Calculated properties

At the HSE06 level, Ag2MgGeO4 in I-4, tetragonal shows an electronic part of the relative permittivity (εel) of 3.62, a RI of 1.90, a birefringence Δn of 0.036, an electronic zero-frequency reflectivity R(0) of 0.097 and an electronic part of the polarisability (αel) of 12.2 Å³ per formula unit.
At the HSE06 level, NaAlTe2 in I4/mcm, tetragonal shows an electronic part of the relative permittivity (εel) of 6.65, a RI of 2.58, a birefringence Δn of 0.283, an electronic zero-frequency reflectivity R(0) of 0.195 and an electronic part of the polarisability (αel) of 17.9 Å³ per formula unit.